Computed values

formula & space group & theory & result \\
\hline
Sc4InC2Bi & P-6m2, hexagonal & r²SCAN & centre of gravity of the occupied C 2p states with respect to the Fermi energy -2.28 eV; occupation n_6s per Bi atom 1.8; centre of gravity of the occupied Bi 6s states with respect to the Fermi energy -11.46 eV; occupation n_6p per Bi atom 3.6; centre of gravity of the occupied Bi 6p states with respect to the Fermi energy -3.25 eV \\
PuTe3 & Cmcm, orthorhombic & r²SCAN+rVV10 & centre of gravity of the occupied Te 5p states with respect to the Fermi energy -2.85 eV \\
CoInCrS3 & P21/m, monoclinic & r²SCAN & centre of gravity of the occupied Cr 3d states with respect to the Fermi energy -2.72 eV; occupation n_3p per S atom 4.6; centre of gravity of the occupied S 3p states with respect to the Fermi energy -3.80 eV \\
Sc4Nb2Ga3C3 & C2/c, monoclinic & r²SCAN & centre of gravity of the occupied Ga 4p states with respect to the Fermi energy -2.20 eV; occupation n_2p per C atom 3.3; centre of gravity of the occupied C 2p states with respect to the Fermi energy -3.05 eV \\
Am2Bi & I4/mmm & r²SCAN+rVV10 & centre of gravity of the occupied Bi 6p states with respect to the Fermi energy -2.38 eV \\
Cu2AlSe2S & Cc, monoclinic & r²SCAN & centre of gravity of the occupied S 3p states with respect to the Fermi energy -4.25 eV \\
Rb6LuS4 & P63mc, hexagonal & r²SCAN+rVV10 & centre of gravity of the occupied S 3p states with respect to the Fermi energy -4.02 eV \\